Calculated properties

With r2SCAN with HSE06 band edges, we obtain for argon at an interstitial site (Ar_i) in β-Ga2O3 in C2/m (in the growth that favours it most) (remark: further charges may be stable) a formation energy with Fermi level in mid gap of 6.74 eV.
Calculations on rubidium on the dysprosium site (RbDy) in RbDyS2 in R-3m (in the growth that favours it most) with r2SCAN+rVV10 with HSE06 band edges (remark: further charges may be stable) yield a formation energy with Fermi level in mid gap of 1.34 eV.
With r2SCAN with HSE06 band edges, we obtain for a gallium vacancy (VGa) in ordered Ga0.75Al0.25N in Pm (site 1a at 0.5 0 0.67, in the growth that favours it most) a formation energy with Fermi level in mid gap of 6.82 eV.
With r2SCAN with HSE06 band edges, we obtain for F on S's site in Mg3SeS2 in Immm (in the growth that favours it most) (remark: further charges may be stable) a formation energy with Fermi level in mid gap of 0.28 eV.
Calculations on lithium incorporated on the silver sublattice (LiAg) in cubic Ag2O in Pn-3m (in equilibrium with the phases into which the crystal would decompose) with r2SCAN with HSE06 band edges yield a formation energy with Fermi level in mid gap of 0.47 eV.
Calculations on interstitial H in Sr2TbAlSe5 in Cmc21 (in the growth that favours it most) with r2SCAN+rVV10 with HSE06 band edges yield a formation energy with Fermi level in mid gap of 1.61 eV.
With r2SCAN with HSE06 band edges, we obtain for C on N's site in Ca2GeSiN4 in I-4 (in equilibrium with the phases into which the crystal would decompose) a formation energy with Fermi level in mid gap of 3.28 eV.
With r2SCAN with HSE06 band edges, we obtain for aluminum incorporated on the magnesium sublattice (AlMg) in ordered Mg0.75Zn0.25S in P-43m (in the growth that favours it most) a formation energy with Fermi level in mid gap of -0.62 eV.
With r2SCAN with HSE06 band edges, we obtain for O vacancy in CsY(SeO4)2 in P-3m1 (site 2d at 1/3 2/3 0.09, in equilibrium with the phases into which the crystal would decompose) (remark: further charges may be stable; The perfect crystal gains by a distortion that a defect or a carrier set off in another calculation, so it is probably unstable at 0 K, and these numbers are for the undistorted form) a formation energy with Fermi level in mid gap of 0.17 eV.
With r2SCAN+rVV10 with HSE06 band edges, we obtain for interstitial H in Tl3Cu3Ta2S8 in C2 (in the growth that favours it most) a formation energy with Fermi level in mid gap of 1.65 eV.
With r2SCAN+rVV10 with HSE06 band edges, we obtain for arsenic incorporated on the phosphorus sublattice (AsP) in BaP3 in C2/m (site 8j at 0.08 0.27 0.71, in the growth that favours it most) a formation energy with Fermi level in mid gap of 0.09 eV.
Calculations on a germanium vacancy (VGe) in ilmenite-type MgGeO3 (in the growth that favours it most) with r2SCAN with HSE06 band edges yield a formation energy with Fermi level in mid gap of 6.77 eV.
With r2SCAN+rVV10 with HSE06 band edges, we obtain for N on Se's site in AgMg2InSe4 in I-42m (in the growth that favours it most) (remark: further charges may be stable) a formation energy with Fermi level in mid gap of 3.10 eV.
Calculations on nitrogen incorporated on the sulfur sublattice (NS) in CdIn4As4S in R3m (in the growth that favours it most) with r2SCAN+rVV10 with HSE06 band edges yield a formation energy with Fermi level in mid gap of 2.27 eV.
With r2SCAN with HSE06 band edges, we obtain for hydrogen at an interstitial site (H_i) in stannite Cu2BeSnS4 (in the growth that favours it most) (remark: further charges may be stable) a formation energy with Fermi level in mid gap of 1.63 eV.
Calculations on magnesium incorporated on the aluminum sublattice (MgAl) in BaAl4O7 in Pnma (site 8d at 0.16 0.0 0.8, in the growth that favours it most) with r2SCAN with HSE06 band edges (remark: further charges may be stable) yield a formation energy with Fermi level in mid gap of 0.72 eV.
Calculations on interstitial H in Sr2TaN3 in Cmc21 (in the growth that favours it most) with r2SCAN with HSE06 band edges yield a formation energy with Fermi level in mid gap of 0.67 eV.
Calculations on magnesium incorporated on the lithium sublattice (MgLi) in LiSi2N3 in Cmc2_1 (in the growth that favours it most) with r2SCAN with HSE06 band edges yield a formation energy with Fermi level in mid gap of 0.31 eV.
Calculations on oxygen incorporated on the fluorine sublattice (OF) in BaTiF6 in R-3m (in the growth that favours it most) with r2SCAN with HSE06 band edges yield a formation energy with Fermi level in mid gap of 2.07 eV.
Calculations on fluorine incorporated on the oxygen sublattice (FO) in calcium ferrite-type MgAl2O4 (site 4c at 0.09 0.25 0.57, in the growth that favours it most) with r2SCAN with HSE06 band edges (remark: further charges may be stable) yield a formation energy with Fermi level in mid gap of -0.07 eV.
With r2SCAN+rVV10 with HSE06 band edges, we obtain for Sb on Ge's site in K4GeSe4 in P-43n (site 6c at 0.25 0.5 0, in the growth that favours it most) a formation energy with Fermi level in mid gap of 0.87 eV.
Calculations on nickel incorporated on the copper sublattice (NiCu) in Cu2HgGeSeS3 in Cm (in the growth that favours it most) with r2SCAN with HSE06 band edges yield a formation energy with Fermi level in mid gap of 0.50 eV.
With r2SCAN with HSE06 band edges, we obtain for lithium incorporated on the strontium sublattice (LiSr) in calcium ferrite-type SrIn2O4 (in the growth that favours it most) a formation energy with Fermi level in mid gap of 0.91 eV.
With r2SCAN with HSE06 band edges, we obtain for hydrogen at an interstitial site (H_i) in Ca3Ge2P4 in P2_1/c (in the growth that favours it most) a formation energy with Fermi level in mid gap of 1.13 eV.